Q: What does CHGNet 0.3.0 (machine-learned potential) give for alpha-PbO2-type SnO2 in Pbcn?
A: The unit cell volume (12 atoms) is 148.6 Å³.

Task: estimate the DFT (r2SCAN) result for NiN in F-43m.
Answer: conventional cell volume (8 atoms) 78.34 Å³

Task: estimate the DFT (r2SCAN) result for BeAg2SiS4 in I-42m.
Answer: unit cell volume 306.1 Å³ and number of atoms in the cell 16

Q: What does Hartree-Fock give for carbon dioxide phase V?
A: The cell volume (Z = 4) is 89.10 Å³.

Task: estimate the HISS result for antiperovskite Sr3SnO in #221.
Answer: volume of the conventional unit cell (5 atoms) 135.2 Å³ and volume per atom 27.04 Å³

Task: estimate the PET-OMAD-S (machine-learned potential) result for YScIn2N4 in #166.
Answer: unit cell volume (hexagonal axes, 24 atoms) 302.5 Å³ and volume per atom 12.61 Å³

Q: What does DFT (r2SCAN) give for KMo2Br5F2 in #5?
A: The conventional cell volume (Z = 2) is 523.2 Å³ and the volume per atom is 26.16 Å³.

Q: What does PET-OMat-S (machine-learned potential) give for Tl2SnSeTe in #11?
A: The cell volume V is 363.3 Å³ and the number of atoms in the cell is 10.

Q: What does DFT-PBEsol give for Cs2HfF4Br2 in #12?
A: The cell volume V (Z = 2) is 498.5 Å³.

Task: estimate the DFT (r2SCAN) result for Al2GeS in #122.
Answer: unit cell volume 350.2 Å³ and number of formula units Z 4

Q: What does HISS give for Cd2MnTe3 in #186 (remark: not the ground state)?
A: The unit cell volume is 410.2 Å³ and the number of formula units Z is 2.

Task: estimate the DFT (r2SCAN) result for Bi2S3 in P-421c.
Answer: volume of the conventional unit cell (Z = 4) 601.0 Å³

Task: estimate the DFT (r2SCAN) result for YUB8 in #65.
Answer: conventional cell volume 405.2 Å³ and number of formula units Z 4

Task: estimate the DFT (r2SCAN) result for CaMg2AsSb in P3m1.
Answer: conventional cell volume (Z = 1) 129.3 Å³ and volume per atom 25.87 Å³

Q: What does hybrid DFT (HSE06) give for ZnWO4 (zinc tungstate) in #88?
A: The volume of the conventional unit cell (Z = 4) is 277.1 Å³.

Task: estimate the DFT-PBE result for CaAcRuIr3 in R3m.
Answer: volume of the conventional unit cell (hexagonal axes, 18 atoms) 348.7 Å³ and volume per atom 19.37 Å³

Q: What does r2SCAN+rVV10 give for BaPdSb2 in #63?
A: The unit cell volume is 447.8 Å³ and the number of atoms in the cell is 16.

Task: estimate the DFT (r2SCAN) result for ScPtCu2 in #123.
Answer: volume of the unit cell 58.52 Å³, number of formula units Z 1 and volume per atom 14.63 Å³

Q: What does vdW-DF-cx give for mullite-type Bi2Fe4O9?
A: The volume of the unit cell (30 atoms) is 397.2 Å³.

Task: estimate the PET-OMat-S+D3(BJ) (machine-learned potential) result for Na2ClBr in R-3m.
Answer: cell volume V (hexagonal axes) 283.5 Å³ and number of atoms in the cell 12

Q: What does MACE-MPA-0 (machine-learned potential) give for Al3P2Sb in #44?
A: The unit-cell volume (Z = 2) is 279.4 Å³.

Task: estimate the r2SCAN-L result for ordered GaAs0.25Sb0.75 in #121.
Answer: unit-cell volume 434.9 Å³ and number of atoms in the cell 16

Task: estimate the PET-OMat-S (machine-learned potential) result for NiCo2Te4 in #227.
Answer: cell volume 1188 Å³, number of atoms in the cell 56 and volume per atom 21.21 Å³

Q: What does r2SCAN-L give for V3Si2Ge4 in #5?
A: The cell volume V is 250.8 Å³, the number of atoms in the cell is 18 and the volume per atom is 13.93 Å³.